- c-In2O3: DFT-r2SCAN static dielectric constant κ 10.5
- Ti3TaC4 [Pm-3m, No. 221]: MACE-MPA-0 (machine-learned potential) atomic volume 10.4 Å^3/atom
- Lu3Si5 on a SiGe(110) substrate: DFT-r2SCAN interfacial energy γ 0.615 J/m^2
- hexagonal La2O3, strontium dopant on a lanthanum site complexed with an yttrium dopant on a lanthanum site: DFT-HSE06 E_b ((Sr_La–Y_La)^{0} formed from Sr_La^{0} + Y_La^{0}, positive if bound) 0.17 eV, E_b ((Sr_La–Y_La)^{-1} formed from Sr_La^{-1} + Y_La^{0}, positive if bound) 0.01 eV
- Tc2AgRbO8 [C2/m, No. 12]: DFT-r2SCAN hole effective mass along the b axis 2.3 mₑ, valence-band hole effective mass at an angle of 5° to c 48 mₑ
- K2S2 [P-62m, No. 189]: diffusion Monte Carlo on cohesion (with LDA's fixed nodes) DMC cohesive energy 3.00 eV atom⁻¹
- Zn0.75Mg0.25GeP2 [I-42d], random alloy: DFT-r2SCAN atomic volume 20.4 Å^3/atom
- CrBa2N3 [P-1, No. 2]: r2SCAN shifted to the HSE06 gap refractive index at 589 nm in a direction 19° from the a axis 2.62, refractive index at 589 nm in a direction 22° from the b axis 3.00, refractive index n for 589 nm light polarised at 39° to the c axis 3.11
- SnCaSe2 [P4/mmm, No. 123]: r2SCAN+rVV10 avg. Bader charge (Ca) 1.51 e, avg. Bader charge (Sn) 0.90 e, avg. Bader charge (Se) -1.20 e
- Bi3PtRh4La2 [P-4m2, No. 115]: N12 atomic volume 21.7 Å^3/atom
- Al3La4O10 [I4/mmm, No. 139], carbon dopant on an oxygen site (site 3 of 4), x_C = 5%: DFT-PBEsol density of states within about 0.4 eV of the Fermi energy 0.036 states/eV per atom
- Ni(001) on PbF2(110) (fluorite structure): r2SCAN+rVV10 separation between the metal and substrate slabs 2.07 Å
- TiIrRhAl6 [P4mm]: SCAN density of states within about 0.2 eV of the Fermi energy 0.531 states/eV per atom
- MnAl2WO8 [Cmmm]: r2SCAN+U distance to the convex hull 35 meV/atom, crystal density 6.05 g/cc
- Au2Ag6Se3S [C2, No. 5]: DFT-r2SCAN energy spacing of the two uppermost valence bands 0.01 eV
- tetragonal BaS3(101)/tetragonal AgAuF4(112) heterojunction: r2SCAN+rVV10 with HSE06 band edges valence band lineup (BaS3 measured from AgAuF4) 0.952 eV, conduction band lineup (BaS3 measured from AgAuF4) 1.10 eV
- Zn3Ba2As2O2(103) surface [I4/mmm, No. 139]: DFT-r2SCAN E_surf 0.67 J/m^2
- Na2KBN2 [I4/mmm, No. 139]: DFT-r2SCAN (remark: without LO-TO splitting) maximum zone-center phonon frequency (no LO-TO splitting) 1690 cm⁻¹
- beta-ZnB4O7: DFT-r2SCAN ⟨ħω_LO⟩ 106 meV
- Mg3P2 [R-3c, No. 167]: DFT-r2SCAN closest Mg–P contact distance 2.54 Å
- PdSrSb3 [Pbcm, No. 57]: r2SCAN+rVV10 atomic volume 26.5 Å^3/atom
- AgAsO2 [C2, No. 5]: DFT-r2SCAN elastic stiffness constant C44 19.8 GPa, elastic stiffness constant C55 14.8 GPa, elastic stiffness constant C66 19.0 GPa, elastic stiffness constant C15 13.8 GPa, elastic stiffness constant C25 2.6 GPa, elastic stiffness constant C35 0.1 GPa
- Zn6AuPd2 [P-62m, No. 189]: DFT-r2SCAN CIE L* 85, redness (a*) 4, CIELAB b* 13, metric chroma C*_ab 13
- wurtzite-stannite ZnAg2GeS4, 300 K: DFT-r2SCAN 50% quantile of the κ_L-weighted phonon frequency distribution for a 100 nm grain size 38 cm⁻¹, 90% quantile of the κ_L-weighted phonon frequency distribution for a 100 nm grain size 148 cm⁻¹
- Zr4TiZn3 [P4/mmm]: DFT-r2SCAN magnetization M 0.00 μB per atom
- InGa2AlO6 [C2/c], (010) surface, 9.0 Å film: DFT-HSE06 computed band gap 2.89 eV
- NbMn2Se6 [C2/m, No. 12]: r2SCAN+rVV10 mean atoms-in-molecules (AIM) basin volume for Mn 10.3 Å3, mean atoms-in-molecules (AIM) basin volume for Nb 13.3 Å3, mean atoms-in-molecules (AIM) basin volume for Se 27.1 Å3
- PtSnTe4 [Imma, No. 74]: DFT-PBEsol incompressibility 24 GPa
- PtSnTiS6 [R3, No. 146], pressurized to 6 GPa: HSE06+D3(BJ) computed lowest direct bandgap 1.017 eV
- Pr2MgIrO6 [P21/c]: DFT-HSE06 (remark: 4f moments left out) maximum absolute local magnetic moment on Ir (atomic-sphere integration) 0.51 Bohr magnetons
- AlCu7 [Fm-3m, No. 225]: DFT-r2SCAN ratio of absorption cross-section to particle volume for a small sphere suspended in water at wavelengths of 400 to 700 nm 28 μm²/μm³, ratio of absorption cross-section to particle volume for a small sphere suspended in water at wavelengths of 700 to 1350 nm 1.4 μm²/μm³
- Na2ZnO4H4 [P2_1/c, No. 14]: DFT-r2SCAN rms displacement u_rms of Na along [100] at T = 298 K 0.127 Å, rms displacement u_rms of Na along [010] at T = 298 K 0.129 Å, rms displacement of Na along c at 298 K 0.133 Å, rms displacement u_rms of Zn along [100] at T = 298 K 0.110 Å, rms displacement u_rms of Zn along [010] at T = 298 K 0.119 Å, rms displacement of Zn along c at 298 K 0.107 Å